Al16Ir7Ca6 in Fm-3m, No. 225, 193Ir Mössbauer spectrum / DFT-r2SCAN / mean isomer shift δ with respect to metallic iridium 0.62 mm/s